We ran PBE+D4 on Al4P2AsSb in No. 160 and found that its cell volume V (hexagonal axes) is 550.5 Å³ and its number of formula units Z is 3.

We ran r²SCAN+D3(BJ) on Bi4P2S3 in No. 164 and found that its volume of the conventional unit cell (Z = 1) is 228.5 Å³.

We ran hybrid DFT (HSE06) on RuPb in No. 221 and found that its unit cell volume (2 atoms) is 35.63 Å³.

We ran PET-OMAD-S (machine-learned potential) on Sn2SiGe3 in No. 156 and found that its unit cell volume is 156.0 Å³, its number of formula units Z is 1 and its volume per atom is 26.00 Å³.